When trigonal cesium chloride (Cs₂Cl) (P3̄m1) (spin-orbit: if heavy) is calculated with r²SCAN, the r2SCAN resistivity of a square wire of width 8 nm at 300 K, including any spin-orbit correction is 37.8 micro-ohm cm.

When ScZn12 (I4/mmm) is calculated with r²SCAN, the r2SCAN resistivity of a square wire of width 8 nm at 300 K, including any spin-orbit correction is 15.8 micro-ohm cm, the electron Drude lifetime τD at T = 300 K from r2SCAN, with spin–orbit correction if any is 13.9 fs, the electrical resistivity due to phonon scattering at 77 K in the Ziman approximation, using r2SCAN with any correction for spin-orbit interaction is 1.96 micro-ohm cm, the unscreened free-carrier plasma energy (r2SCAN meta-GGA, any SOC correction included) is 5.78 eV, the d ln ρe-ph/dT at T = 300 K (r2SCAN, SOC-corrected where applicable) is 0.352 % per K and the ρ_max/ρ_min over directions (r2SCAN, SOC-corrected where applicable) is 1.78.

We ran r²SCAN on tetragonal zirconium molybdenum silicide (Zr₂MoSi₂) (P4/mbm) and found that its r2SCAN resistivity of a square wire of width 8 nm at 300 K, including any spin-orbit correction is 75.1 micro-ohm cm, its electron Drude lifetime τD at T = 300 K from r2SCAN, with spin–orbit correction if any is 18.4 fs, its electrical resistivity due to phonon scattering at 77 K in the Ziman approximation, using r2SCAN with any correction for spin-orbit interaction is 5.66 micro-ohm cm, its unscreened free-carrier plasma energy (r2SCAN meta-GGA, any SOC correction included) is 2.49 eV, its d ln ρe-ph/dT at T = 300 K (r2SCAN, SOC-corrected where applicable) is 0.379 % per K and its electrical resistivity anisotropy ratio (max/min) is 1.05.

When orthorhombic V₅SiC₂ (Immm) is calculated with r²SCAN, the r2SCAN resistivity of a square wire of width 8 nm at 300 K, including any spin-orbit correction is 27.8 micro-ohm cm, the electron Drude lifetime τD at T = 300 K from r2SCAN, with spin–orbit correction if any is 10.7 fs, the electrical resistivity due to phonon scattering at 77 K in the Ziman approximation, using r2SCAN with any correction for spin-orbit interaction is 2.44 micro-ohm cm, the unscreened free-carrier plasma energy (r2SCAN meta-GGA, any SOC correction included) is 3.79 eV, the d ln ρe-ph/dT at T = 300 K (r2SCAN, SOC-corrected where applicable) is 0.425 % per K and the ρ_max/ρ_min over directions (r2SCAN, SOC-corrected where applicable) is 3.07.

When cubic CoAl₂ intermetallic (Fd3̄m) is calculated with r²SCAN, the r2SCAN resistivity of a square wire of width 8 nm at 300 K, including any spin-orbit correction is 43.4 micro-ohm cm, the electron Drude lifetime τD at T = 300 K from r2SCAN, with spin–orbit correction if any is 13.1 fs, the electrical resistivity due to phonon scattering at 77 K in the Ziman approximation, using r2SCAN with any correction for spin-orbit interaction is 2.93 micro-ohm cm, the unscreened free-carrier plasma energy (r2SCAN meta-GGA, any SOC correction included) is 3.63 eV, the d ln ρe-ph/dT at T = 300 K (r2SCAN, SOC-corrected where applicable) is 0.392 % per K and the ρ_max/ρ_min over directions (r2SCAN, SOC-corrected where applicable) is 1.00.